Calculated properties

## BaCaSn in Pnma
a thermal average over PBEsol's bands (fitted to HSE06's, with spin-orbit coupling) results
hole conductivity effective mass (HSE06 bands): 0.723 m0